Computed values

Compound; Symmetry; Case; Method; Result
Ag2HgGeSe2Te2; Fmm2; on the lattice of Ag2HgSnSe2Te2; HISS; calculated band-gap energy 0.49 eV
monoclinic Zn2KI5; No. 5; -; AM05; average electron effective mass 0.40 m0
rhombohedral Na8Si7O18; No. 166; -; r2SCAN shifted to the HSE06 gap; "long-wavelength index of refraction 1.57; ε_∞ 2.46; n(589 nm) 1.58; long-wavelength birefringence 0.006; optical anisotropy Δn (589 nm) 0.006; V-number 76"
MgCu2-type Mo2Hf; -; -; PBEsol with spin–orbit coupling; "temperature coefficient of resistivity at 300 K 0.37 % per K; ρ(77 K) 1.6 μΩ-cm; 300 K resistivity of a 8 nm line along the most conductive of the three axes 28 μΩ-cm; current-weighted electron mean free path at 300 K 10 nm; τ_Drude (300 K) 15 fs; electronic thermal conductivity κ_e at 300 K estimated using the Wiedemann-Franz law 60 W/m·K"
trigonal ZnCuP; No. 156; -; r²SCAN; "R at λ = 450 nm 45 %; R at λ = 550 nm 43 %; R at λ = 633 nm 43 %; R at λ = 650 nm 42 %"
monoclinic SmPr2K3Se6; No. 12; -; r2SCAN+rVV10; "electron effective mass along b 0.47 m0; effective mass of electrons along the crystallographic a axis 0.47 m0; out-of-plane (⊥ ab) electron effective mass m* 0.72 m0"
VMoPtNi; Pmmm; Nb substituting for V, 1 in 8; r²SCAN; near-Fermi-level density of states (DOS, window half-width ≈ 0.4 eV) 0.822 states/eV per atom
SrPbHgO2ICl; Cm; -; HSE; "ρ 6.478 g/cm³; mean nearest-neighbor separation 2.490 Å; cell length b 4.056 Å; lattice parameter c 8.636 Å; angle between the a and c axes of the conventional cell 122.4 degrees"
cubic IrMnTiSi; No. 216; -; r²SCAN; "mean vibrational wavenumber of the Ti sublattice 293 cm-1; mean vibrational wavenumber of the Mn sublattice 254 cm-1; mean vibrational wavenumber of the Ir sublattice 148 cm-1; mean vibrational wavenumber of the Si sublattice 309 cm-1"
trigonal CeLi2As2; No. 164; -; r2SCAN shifted to the HSE06 gap; "ordinary refractive index at 589 nm 4.47; refractive index along the c axis at 589 nm 3.90"
hexagonal VAlLa3S7; No. 173; -; HSE; calculated E_g^dir 2.58 eV
monoclinic ThTe2Cl2; No. 12; -; r2SCAN+rVV10; "thorium electric field gradient (V_zz) -6.37 ×10²¹ V/m²; Th quadrupolar asymmetry parameter η_Q 0.35; absolute value of the nuclear quadrupole coupling constant of thorium 479 MHz; highest Th NQR frequency 140 MHz; chlorine electric field gradient (V_zz) 4.48 ×10²¹ V/m²; Cl quadrupolar asymmetry parameter η_Q 0.80"
triclinic C14H11N5; No. 2; -; r2SCAN+rVV10; "energy above the hull (EAH) 215 meV per atom; cohesive energy 5.22 eV/atom; ρ 1.47 g/cm³"
monolayer SnO on NbSe2; -; -; r2SCAN+rVV10; "unrelaxed interfacial cleavage energy 0.264 J m-2; interfacial separation d_int 3.438 Å; contact work function 5.795 eV; change in E_vac after adding the 2D layer -0.602 eV"
monoclinic Cr2MnTe6; No. 12; -; r2SCAN+rVV10; "modulus of rigidity (G) 15.6 GPa; Young modulus 41.0 GPa; Poisson's coefficient ν 0.31; ρ 6.51 g/cm³; bulk modulus B 34.6 GPa; universal anisotropy index A^U 1.7"
CdZn3Se4; P-4m2; -; r2SCAN+rVV10 and r2SCAN; "elastic constant C11 104 GPa; elastic constant C12 33.0 GPa; elastic constant C13 54.5 GPa; elastic constant C33 86.7 GPa; elastic constant C44 32.5 GPa; elastic constant C66 14.8 GPa"